DFT results

r²SCAN with HSE06 band edges run on In3GaN4 (Cm), point defect O_N, 2a site (0.43, 0, 0.1), in equilibrium with the host's decomposition products (remark: further charges may be stable; Its formation energy is below zero at every Fermi level, so either the crystal takes up this defect in bulk, or a competing phase that would limit it isn't listed) finished: midgap formation energy = -0.97 eV
r²SCAN with HSE06 band edges run on BaAl2O(BO3)2 (R32), interstitial O, in the growth that favours it most finished: midgap formation energy = 2.16 eV
r²SCAN with HSE06 band edges run on Ag2BeGeS4 (I-4), point defect H_i, at the allowed chemical potentials that minimize its formation energy finished: midgap formation energy = 1.61 eV
r²SCAN with HSE06 band edges run on InGa7N8 (Cm), point defect N_Ga, 4b position, fractional coordinates 0.34, 0.25, 0.17, equilibrated with the material's decomposition products (remark: further charges may be stable) finished: midgap formation energy = 6.28 eV